{"formula": "monolayer WSe2 on HfN(100)", "xc": "r2SCAN+rVV10", "rigid work of separation [J m⁻²]": 1.13, "monolayer–substrate separation [Å]": 2.95, "contact work function [eV]": 2.28, "vacuum level with the sheet relative to that without it [eV]": 1.76}
{"formula": "TaS2/1L PbI2", "xc": "r2SCAN+rVV10", "rigid work of separation [J m⁻²]": 0.205, "monolayer–substrate separation [Å]": 3.476, "contact work function [eV]": 6.114, "vacuum level with the sheet relative to that without it [eV]": -0.183}
{"formula": "monolayer ZrNCl on VSe2", "xc": "r2SCAN+rVV10", "rigid work of separation [J m⁻²]": 0.240, "monolayer–substrate separation [Å]": 3.39, "contact work function [eV]": 5.23, "vacuum level with the sheet relative to that without it [eV]": -0.0928}
{"formula": "Ti(10-10)/1L SnS2", "xc": "r2SCAN+rVV10", "remark": "the sheet didn't stay whole", "rigid work of separation [J m⁻²]": 10.349, "monolayer–substrate separation [Å]": 0.809, "contact work function [eV]": 3.847, "vacuum level with the sheet relative to that without it [eV]": 1.196}
{"formula": "RuO2(110)/1L MoTe2", "xc": "r2SCAN+rVV10", "rigid work of separation [J m⁻²]": 0.523, "monolayer–substrate separation [Å]": 2.33, "contact work function [eV]": 5.47, "vacuum level with the sheet relative to that without it [eV]": -0.729}
{"formula": "Pt(111)/1L MoTe2", "xc": "r2SCAN+rVV10", "rigid work of separation [J m⁻²]": 1.45, "monolayer–substrate separation [Å]": 2.50, "contact work function [eV]": 5.84, "vacuum level with the sheet relative to that without it [eV]": -1.36}
{"formula": "monolayer SnSe on Rh(111)", "xc": "r2SCAN+rVV10", "rigid work of separation [J m⁻²]": 1.830, "monolayer–substrate separation [Å]": 2.317, "contact work function [eV]": 5.225, "vacuum level with the sheet relative to that without it [eV]": -1.221}
{"formula": "CoSi2(111)/1L α-In2Se3 (octahedral In down)", "xc": "r2SCAN+rVV10", "remark": "the sheet didn't stay whole", "rigid work of separation [J m⁻²]": 1.26, "monolayer–substrate separation [Å]": 2.10, "contact work function [eV]": 5.22, "vacuum level with the sheet relative to that without it [eV]": -1.20}
{"formula": "MoSi2(110)/1L GaTe", "xc": "r2SCAN+rVV10", "rigid work of separation [J m⁻²]": 0.787, "monolayer–substrate separation [Å]": 2.79, "contact work function [eV]": 4.15, "vacuum level with the sheet relative to that without it [eV]": -0.196}
{"formula": "Au(100)/1L SnSe2", "xc": "r2SCAN+rVV10", "rigid work of separation [J m⁻²]": 0.985, "monolayer–substrate separation [Å]": 2.33, "contact work function [eV]": 5.15, "vacuum level with the sheet relative to that without it [eV]": -0.115}
{"formula": "Ir(100)/1L BiOBr", "xc": "r2SCAN+rVV10", "rigid work of separation [J m⁻²]": 0.789, "monolayer–substrate separation [Å]": 2.57, "contact work function [eV]": 5.74, "vacuum level with the sheet relative to that without it [eV]": -1.17}
{"formula": "monolayer MoSSe (Se side down) on Ca2N", "xc": "r2SCAN+rVV10", "rigid work of separation [J m⁻²]": 1.18, "monolayer–substrate separation [Å]": 2.71, "contact work function [eV]": 3.56, "vacuum level with the sheet relative to that without it [eV]": 1.26}
{"formula": "TiSe2/1L PtS2", "xc": "r2SCAN+rVV10", "rigid work of separation [J m⁻²]": 0.328, "monolayer–substrate separation [Å]": 2.99, "contact work function [eV]": 5.53, "vacuum level with the sheet relative to that without it [eV]": 0.0114}
{"formula": "WSi2(110)/1L HfSe2", "xc": "r2SCAN+rVV10", "rigid work of separation [J m⁻²]": 0.760, "monolayer–substrate separation [Å]": 2.805, "contact work function [eV]": 4.285, "vacuum level with the sheet relative to that without it [eV]": 0.554}
{"formula": "W(110)/1L SnSe", "xc": "r2SCAN+rVV10", "remark": "the sheet didn't stay whole", "rigid work of separation [J m⁻²]": 3.581, "contact work function [eV]": 4.970, "vacuum level with the sheet relative to that without it [eV]": 0.209}
{"formula": "Cu(111)/1L GaSe", "xc": "r2SCAN+rVV10", "rigid work of separation [J m⁻²]": 0.658, "monolayer–substrate separation [Å]": 2.508, "contact work function [eV]": 4.962, "vacuum level with the sheet relative to that without it [eV]": -0.937}
{"formula": "TiS2/1L phosphorene", "xc": "r2SCAN+rVV10", "rigid work of separation [J m⁻²]": 0.323, "monolayer–substrate separation [Å]": 3.254, "contact work function [eV]": 5.886, "vacuum level with the sheet relative to that without it [eV]": -0.649}
{"formula": "monolayer α-In2Se3 (tetrahedral In down) on Pt(111)", "xc": "r2SCAN+rVV10", "rigid work of separation [J m⁻²]": 0.943, "monolayer–substrate separation [Å]": 2.396, "contact work function [eV]": 5.844, "vacuum level with the sheet relative to that without it [eV]": 0.131}
{"formula": "HfN(100)/1L GaTe", "xc": "r2SCAN+rVV10", "rigid work of separation [J m⁻²]": 1.09, "monolayer–substrate separation [Å]": 3.01, "contact work function [eV]": 2.29, "vacuum level with the sheet relative to that without it [eV]": 1.69}
{"formula": "Pb(111)/1L h-BN", "xc": "r2SCAN+rVV10", "rigid work of separation [J m⁻²]": 0.287, "monolayer–substrate separation [Å]": 3.674, "contact work function [eV]": 3.792, "vacuum level with the sheet relative to that without it [eV]": -0.371}
{"formula": "Mg(0001)/1L InSe", "xc": "r2SCAN+rVV10", "remark": "the sheet didn't stay whole", "rigid work of separation [J m⁻²]": 1.00, "monolayer–substrate separation [Å]": 2.73, "contact work function [eV]": 3.85, "vacuum level with the sheet relative to that without it [eV]": 0.666}
{"formula": "Y(0001)/1L BiOCl", "xc": "r2SCAN+rVV10", "remark": "the sheet didn't stay whole", "rigid work of separation [J m⁻²]": 5.31, "monolayer–substrate separation [Å]": 1.78, "contact work function [eV]": 3.29, "vacuum level with the sheet relative to that without it [eV]": 2.03}
{"formula": "Ti(11-20)/1L phosphorene", "xc": "r2SCAN+rVV10", "remark": "the sheet didn't stay whole", "rigid work of separation [J m⁻²]": 8.467, "monolayer–substrate separation [Å]": 1.326, "contact work function [eV]": 3.252, "vacuum level with the sheet relative to that without it [eV]": 1.849}
{"formula": "PtTe/1L SnO", "xc": "r2SCAN+rVV10", "rigid work of separation [J m⁻²]": 0.288, "monolayer–substrate separation [Å]": 3.48, "contact work function [eV]": 4.78, "vacuum level with the sheet relative to that without it [eV]": -0.245}